Calculated properties

Calculations on LaPd2AlSn (space group P4/nmm) with r2SCAN yield an energy above hull (E_hull) of 95 meV atom⁻¹, a cohesive energy of 4.66 eV atom⁻¹, a DOS(EF) of 0.59 per eV per atom, a bare electronic specific heat coefficient γ of 6.90 mJ/(mol K²), a crystal density of 7.80 g cm⁻³ and a ΔEf with SOC of -0.865 eV atom⁻¹.

Calculations on MoRu₂ intermetallic (space group P6₃/mmc, No. 194) with r2SCAN yield an energy above hull (E_hull) of 282 meV atom⁻¹, a cohesive energy of 5.84 eV atom⁻¹, a DOS(EF) of 1.11 per eV per atom, a bare electronic specific heat coefficient γ of 7.86 mJ/(mol K²) and a crystal density of 11.17 g cm⁻³.

Calculations on TiRhCuGa intermetallic (space group F4̄3m, No. 216) with r2SCAN yield an energy above hull (E_hull) of 60 meV atom⁻¹, a cohesive energy of 4.77 eV atom⁻¹, a DOS(EF) of 0.75 per eV per atom, a bare electronic specific heat coefficient γ of 7.04 mJ/(mol K²) and a crystal density of 8.55 g cm⁻³.

With r2SCAN, we obtain for Sr8Ag3Au2 (space group Cmmm) an energy above hull (E_hull) of 79 meV atom⁻¹, a cohesive energy of 2.63 eV atom⁻¹, a DOS(EF) of 0.85 per eV per atom, a bare electronic specific heat coefficient γ of 26.1 mJ/(mol K²), a crystal density of 5.13 g cm⁻³ and a ΔEf with SOC of -0.337 eV atom⁻¹.

With PET-MAD, harmonic, on a structure that the potential relaxed and DFT didn't, we obtain for Sc₃Se₅ (scandium selenide) (space group P1̄, No. 2) a MLIP ratio of the top to the bottom of the first phonon gap (1 if gapless) of 1, a zero-point vibrational energy (ZPVE) from a machine-learning interatomic potential of 29.3 meV atom⁻¹ and a harmonic lattice entropy at 298 K from ML force field phonons of 278.4 J/(mol K).

With harmonic phonons (r2SCAN+U, with PBEsol+U's Born charges), we obtain for Sr₂HoMoO₆ (strontium holmium molybdenum oxide) (space group P2₁/c, No. 14) a phonon entropy at 298 K calculated with r²SCAN+U of 240 J/(mol K), a harmonic isochoric heat capacity at 298 K from r2SCAN with a Hubbard U correction of 205 J/(mol K), a minimum phonon frequency over cell-doubling q-points calculated with r2SCAN+U (negative values indicate imaginary modes) of 58 cm-1, a first phononic bandgap edge ratio f_upper/f_lower from r2SCAN+U (1 when there is no gap) of 1.12, a highest zone-centre mode frequency from r²SCAN+U, neglecting LO–TO splitting of 787 cm-1 and a lowest phonon frequency ω_min in r2SCAN+U (negative if imaginary, otherwise set to 0) of 0 cm-1.

With r2SCAN+rVV10, we obtain for Bi₂Se₃ (bismuth selenide) (space group P2₁/m, No. 11) a heat capacity Cv at 50 K of 66.0 J/(mol K), a heat capacity Cv at 100 K of 102.5 J/(mol K), a heat capacity Cv at 200 K of 118.5 J/(mol K), a heat capacity Cv at 298 K of 122.0 J/(mol K), a heat capacity Cv at 600 K of 124.0 J/(mol K) and a heat capacity Cv at 1000 K of 124.5 J/(mol K). When Bi2Se3 (R-3m) is measured, the heat capacity is 124.3 J/(mol K) (298 K).

Calculations on SrMgAl₂Sn intermetallic (space group Imm2, No. 44) with r2SCAN yield an energy above hull (E_hull) of 84 meV atom⁻¹, a cohesive energy of 3.11 eV atom⁻¹, a DOS(EF) of 0.29 per eV per atom, a bare electronic specific heat coefficient γ of 3.40 mJ/(mol K²), a crystal density of 3.77 g cm⁻³ and a ΔEf with SOC of -0.317 eV atom⁻¹.